At the TM level, UAsS in P4/nmm shows a total magnetic moment of 2.34 μB/formula unit. At the r²SCAN+U level, CaCoGe2O6 in C2/c shows a net magnetisation of 0.00 μB per formula unit. According to GGA-PBE, PtIrFe₂ in P4/mmm has a net moment of 0.00 μB/formula unit. At the HSE level, WMn2AlB4 in Pmmm (remark: another spin order may be lower) shows a net moment of 5.98 μB/formula unit. At the r²SCAN+rVV10 level, ScNdTe₆ in Pm (remark: 4f moments left out) shows a magnetic moment per formula unit of 0.00 μB. According to r²SCAN+rVV10, Ti₃Se₂S₄ in P3m1 has a net magnetisation of 0.00 μB per formula unit. According to r²SCAN+rVV10, La₃As₂ in R3̄m has a total spin moment of 0.00 μB per formula unit. According to r²SCAN+rVV10, LaBiSnS5 in Pmc21 has a total spin moment of 0.00 μB/formula unit. According to r²SCAN, MoK₂F₅ in P4/mmm (remark: not the ground state; doubtful: two programs disagree under PBEsol) has a magnetic moment of 3.00 μB per formula unit. At the r²SCAN level, KLiTa4Te3 in Cmcm shows a net magnetic moment of 0.00 μB per formula unit. At the r²SCAN level, Sr2Ru2Ge in Immm shows a total magnetic moment of 0.00 μB per formula unit. According to r²SCAN, ScEuF₅ in Immm (remark: the magnetic order is undecided) has a magnetic moment per formula unit of 7.0 μB. At the r²SCAN level, Al₃Pt₂Ir₄Zr in P4/mmm shows a total magnetic moment per formula unit of 0.00 Bohr magnetons. According to r²SCAN, Ca3Ga2Ge4O14 in C2 has a magnetic moment per formula unit of 0.00 μB. At the r²SCAN level, lanthanum hafnate in Ama2 shows a net magnetic moment of 0.00 μB per formula unit. At the r²SCAN+rVV10 level, HoCCl₆ in C2/m (remark: 4f moments left out) shows a magnetic moment per formula unit of 0.00 μB. According to r²SCAN, Ga₂Si in P2/c has a total spin moment of 0.00 μB/formula unit. At the r²SCAN+U level, Ti₂Cr₄O₉ in Cc shows a net magnetic moment of 0.00 μB/formula unit. According to r²SCAN, CeZn6Al3 in Cmcm (remark: the magnetic order is undecided) has a magnetic moment per formula unit of 0.00 μB. According to LDA, Ni9AuSn2 in P4/mmm has a magnetic moment per formula unit of 0.00 μB. At the LDA level, GaFe₂Ti in P4/mmm (remark: another spin order may be lower) shows a total magnetic moment per formula unit of 0.54 Bohr magnetons. At the r²SCAN level, calcium carbide in P2 shows a net magnetisation of 0.00 μB per formula unit. At the r²SCAN level, Ni5Rh2Ir in I4/mmm shows a total magnetic moment per formula unit of 6.39 μB. According to TM, Fe₄RuTa in F4̄3m has a total spin moment per formula unit of 7.17 μB. At the r²SCAN level, Mo3N2 in P63/mmc shows a net magnetic moment of 0.00 μB/formula unit. According to r²SCAN+U, manganese(II) arsenate in P2₁/c (remark: the magnetic order is undecided) has a net magnetic moment of 5.00 μB/formula unit. At the r²SCAN level, Pd₈Mn in I4/mmm shows a magnetic moment of 6.74 μB per formula unit. At the r²SCAN level, Ac₃O₄ in P3̄1m shows a magnetic moment of 0.00 μB/formula unit. According to r²SCAN, YCrB₂O₆ in R3̄ (remark: the magnetic order is undecided) has a total magnetic moment of 0.00 μB/formula unit. According to GGA-PBEsol, AlFeLa₂O₆ in R3̄ (remark: other calculations of this phase find no net moment) has a net moment of 4.97 μB/formula unit. According to optB86b-vdW, Ru2CoAl2 in I4/mmm (remark: another spin order may be lower) has a total spin moment of 2.64 μB/formula unit. At the r²SCAN level, Ni₆CoFe₃ in P2₁/m shows a total magnetic moment of 14.95 μB/formula unit.